DFT results

When Mn$_5$KCl$_{12}$ (space group P2$_1$/m, No. 11) is calculated with r2SCAN+U+rVV10, the mean Bader effective charge Q$_B$ of K is 0.84 e, the mean Bader effective charge Q$_B$ of Mn is 1.48 e and the mean Bader effective charge Q$_B$ of Cl is -0.69 e.
When Ra3Gd2MoO9 (space group P-3m1) is calculated with DFT-r2SCAN, the mean Bader effective charge Q$_B$ of Ra is 1.62 e, the mean Bader effective charge Q$_B$ of Gd is 2.09 e, the mean Bader effective charge Q$_B$ of Mo is 2.87 e and the mean Bader effective charge Q$_B$ of O is -1.32 e.
We ran DFT-r2SCAN on VMgEu$_2$O$_6$ (space group C2/m, No. 12) and found that its mean Bader effective charge Q$_B$ of Eu is 1.91 e, its mean Bader effective charge Q$_B$ of Mg is 1.75 e, its mean Bader effective charge Q$_B$ of V is 2.36 e and its mean Bader effective charge Q$_B$ of O is -1.32 e.
We ran DFT-r2SCAN on Hf4Fe5Al (space group P4/mmm) and found that its mean Bader effective charge Q$_B$ of Hf is 1.26 e, its mean Bader effective charge Q$_B$ of Fe is -1.29 e and its mean Bader effective charge Q$_B$ of Al is 1.40 e.
We ran DFT-r2SCAN on VNa$_3$O$_3$Se (space group R3c, No. 161) and found that its mean Bader effective charge Q$_B$ of Na is 0.88 e, its mean Bader effective charge Q$_B$ of V is 2.05 e, its mean Bader effective charge Q$_B$ of O is -1.16 e and its mean Bader effective charge Q$_B$ of Se is -1.19 e.
When Ta5Ir4Au (space group P4/mmm) is calculated with DFT-r2SCAN, the mean Bader effective charge Q$_B$ of Ta is 1.24 e, the mean Bader effective charge Q$_B$ of Ir is -1.30 e and the mean Bader effective charge Q$_B$ of Au is -1.02 e.
When cubic pyrochlore scandium digermanate is calculated with DFT-r2SCAN, the mean Bader effective charge Q$_B$ of Sc is 2.15 e, the mean Bader effective charge Q$_B$ of Ge is 2.58 e and the mean Bader effective charge Q$_B$ of O is -1.35 e.
When Au$_2$La$_4$O$_9$ (space group Pbcn, No. 60) is calculated with DFT-r2SCAN, the mean Bader effective charge Q$_B$ of La is 2.17 e, the mean Bader effective charge Q$_B$ of Au is 1.04 e and the mean Bader effective charge Q$_B$ of O is -1.19 e.
When CaLaPd5P2 (space group P4/mmm) is calculated with DFT-r2SCAN, the mean Bader effective charge Q$_B$ of Ca is 1.35 e, the mean Bader effective charge Q$_B$ of La is 1.67 e, the mean Bader effective charge Q$_B$ of Pd is -0.43 e and the mean Bader effective charge Q$_B$ of P is -0.44 e.
When Ga$_2$Au$_2$HfSc (space group P$\bar{6}$m2, No. 187) is calculated with DFT-r2SCAN, the mean Bader effective charge Q$_B$ of Sc is 1.65 e, the mean Bader effective charge Q$_B$ of Hf is 1.59 e, the mean Bader effective charge Q$_B$ of Au is -1.45 e and the mean Bader effective charge Q$_B$ of Ga is -0.17 e.
When half-Heusler AlLiSi is calculated with DFT-r2SCAN, the mean Bader effective charge Q$_B$ of Li is 0.86 e, the mean Bader effective charge Q$_B$ of Al is 1.75 e and the mean Bader effective charge Q$_B$ of Si is -2.60 e.
When AgPd$_5$Ba$_8$ (space group I$\bar{4}$, No. 82) is calculated with DFT-r2SCAN, the mean Bader effective charge Q$_B$ of Ba is 1.10 e, the mean Bader effective charge Q$_B$ of Pd is -1.52 e and the mean Bader effective charge Q$_B$ of Ag is -1.20 e.
When BaGeWO$_6$ (space group P$\bar{3}$1c, No. 163) is calculated with DFT-r2SCAN, the mean Bader effective charge Q$_B$ of Ba is 1.72 e, the mean Bader effective charge Q$_B$ of Ge is 2.54 e, the mean Bader effective charge Q$_B$ of W is 3.14 e and the mean Bader effective charge Q$_B$ of O is -1.23 e.
We ran r2SCAN+rVV10 on SnAg$_2$CaBr$_6$ (space group R$\bar{3}$, No. 148) and found that its mean Bader effective charge Q$_B$ of Ag is 0.51 e, its mean Bader effective charge Q$_B$ of Ca is 1.57 e, its mean Bader effective charge Q$_B$ of Sn is 1.22 e and its mean Bader effective charge Q$_B$ of Br is -0.63 e.
When In$_3$Pd$_2$Sc (space group Pmc2$_1$, No. 26) is calculated with DFT-r2SCAN, the mean Bader effective charge Q$_B$ of Sc is 1.59 e, the mean Bader effective charge Q$_B$ of Pd is -1.13 e and the mean Bader effective charge Q$_B$ of In is 0.22 e.
When SnZn$_3$Ti$_4$ (space group Pmma, No. 51) is calculated with DFT-r2SCAN, the mean Bader effective charge Q$_B$ of Ti is 0.94 e, the mean Bader effective charge Q$_B$ of Zn is -0.87 e and the mean Bader effective charge Q$_B$ of Sn is -1.16 e.
When CaSr$_9$Ba$_2$ (space group P4/mmm, No. 123) is calculated with DFT-r2SCAN, the mean Bader effective charge Q$_B$ of Ba is 0.47 e, the mean Bader effective charge Q$_B$ of Sr is 0.04 e and the mean Bader effective charge Q$_B$ of Ca is -1.29 e.
When Y3Fe7Si2 (space group R-3m) is calculated with DFT-r2SCAN, the mean Bader effective charge Q$_B$ of Y is 1.52 e, the mean Bader effective charge Q$_B$ of Fe is -0.48 e and the mean Bader effective charge Q$_B$ of Si is -0.59 e.
We ran DFT-r2SCAN on RhPt7Cu4 (space group P-3m1) and found that its mean Bader effective charge Q$_B$ of Rh is 0.15 e, its mean Bader effective charge Q$_B$ of Pt is -0.22 e and its mean Bader effective charge Q$_B$ of Cu is 0.35 e.
We ran DFT-r2SCAN on CdPbLi$_2$O$_4$ (space group I$\bar{4}$2m, No. 121) and found that its mean Bader effective charge Q$_B$ of Li is 0.89 e, its mean Bader effective charge Q$_B$ of Pb is 1.93 e, its mean Bader effective charge Q$_B$ of Cd is 1.25 e and its mean Bader effective charge Q$_B$ of O is -1.24 e.
We ran DFT-r2SCAN on AlB2-type Ga$_2$Dy and found that its mean Bader effective charge Q$_B$ of Dy is 1.54 e and its mean Bader effective charge Q$_B$ of Ga is -0.77 e.
When La$_5$GeS$_5$ (space group C2/m, No. 12) is calculated with r2SCAN+rVV10, the mean Bader effective charge Q$_B$ of La is 1.74 e, the mean Bader effective charge Q$_B$ of Ge is -1.83 e and the mean Bader effective charge Q$_B$ of S is -1.37 e.
We ran DFT-r2SCAN on AlPd$_3$Ti$_2$ (space group Cmmm, No. 65) and found that its mean Bader effective charge Q$_B$ of Ti is 1.34 e, its mean Bader effective charge Q$_B$ of Pd is -1.46 e and its mean Bader effective charge Q$_B$ of Al is 1.70 e.
We ran DFT-r2SCAN on PdMoNbTi (space group P4mm, No. 99) and found that its mean Bader effective charge Q$_B$ of Ti is 1.27 e, its mean Bader effective charge Q$_B$ of Nb is 0.78 e, its mean Bader effective charge Q$_B$ of Mo is -0.79 e and its mean Bader effective charge Q$_B$ of Pd is -1.26 e.
We ran r2SCAN+U on NaLi2UCl6 (space group R3) and found that its mean Bader effective charge Q$_B$ of Na is 0.89 e, its mean Bader effective charge Q$_B$ of Li is 0.92 e, its mean Bader effective charge Q$_B$ of U is 2.14 e and its mean Bader effective charge Q$_B$ of Cl is -0.81 e.
We ran DFT-r2SCAN on Rb3PaU2O9 (space group P-3m1) and found that its mean Bader effective charge Q$_B$ of Rb is 0.84 e, its mean Bader effective charge Q$_B$ of Pa is 2.96 e, its mean Bader effective charge Q$_B$ of U is 2.81 e and its mean Bader effective charge Q$_B$ of O is -1.23 e.
We ran DFT-r2SCAN on Ho$_2$C$_3$O$_9$ (space group I2$_1$3, No. 199) and found that its mean Bader effective charge Q$_B$ of Ho is 2.31 e, its mean Bader effective charge Q$_B$ of C is 2.39 e and its mean Bader effective charge Q$_B$ of O is -1.31 e.
When CuRh5Se8 (space group F-43m) is calculated with DFT-r2SCAN, the mean Bader effective charge Q$_B$ of Cu is 0.45 e, the mean Bader effective charge Q$_B$ of Rh is 0.30 e and the mean Bader effective charge Q$_B$ of Se is -0.24 e.
When dicesium nickel ferrocyanide (Cs$_2$NiFe(CN)$_6$) (space group Fm$\bar{3}$m, No. 225) is calculated with DFT-r2SCAN, the mean Bader effective charge Q$_B$ of Cs is 0.91 e, the mean Bader effective charge Q$_B$ of Ni is 1.40 e, the mean Bader effective charge Q$_B$ of Fe is 1.04 e, the mean Bader effective charge Q$_B$ of C is 0.81 e and the mean Bader effective charge Q$_B$ of N is -1.52 e.
When HgCa$_2$Sb (space group Amm2, No. 38) is calculated with r2SCAN+rVV10, the mean Bader effective charge Q$_B$ of Ca is 1.40 e, the mean Bader effective charge Q$_B$ of Hg is -1.23 e and the mean Bader effective charge Q$_B$ of Sb is -1.57 e.
When Ru$_4$CeAs$_{12}$ (space group Im$\bar{3}$, No. 204) is calculated with DFT-r2SCAN, the mean Bader effective charge Q$_B$ of Ce is 1.66 e, the mean Bader effective charge Q$_B$ of Ru is -0.07 e and the mean Bader effective charge Q$_B$ of As is -0.11 e.
When Ba$_4$O$_3$F$_2$ (space group C2/m, No. 12) is calculated with DFT-r2SCAN, the mean Bader effective charge Q$_B$ of Ba is 1.54 e, the mean Bader effective charge Q$_B$ of O is -1.47 e and the mean Bader effective charge Q$_B$ of F is -0.87 e.